Calculated properties

With PBEsol, we obtain for a substitutional Ag impurity at the Zn site (AgZn) in CdRb$_4$Sn$_2$Zn (C2/m) (substitution level 1/4) (remark: doubtful: the moment doesn't fit the electron count, so bands are partly filled on this k-mesh) a net magnetic moment of the simulation cell (spin only) of 0.750 μ_B and a largest local magnetic moment (spin contribution) of 0.108 μ_B.

With EV93, we obtain for a substitutional Co impurity at the Be site (CoBe) in zinc-blende BeTe (substitution level 1/16) a net magnetic moment of the simulation cell (spin only) of 3.001 μ_B and a largest local magnetic moment (spin contribution) of 2.178 μ_B.

Calculations on a neutral Na vacancy (14-fold site) in Na5CuO2Te (P4/mmm) (36-atom cell) with DD-RSH-CAM yield a net magnetic moment of the simulation cell (spin only) of 1 μ_B.

With PBEsol, we obtain for a substitutional Lu impurity at the Sr site (LuSr) (site 2 of 2) in GeS$_4$Sr$_2$ (P2$_1$/m) (substitution level 1/8) a net magnetic moment of the simulation cell (spin only) of 1 μ_B and a largest local magnetic moment (spin contribution) of 0.163 μ_B.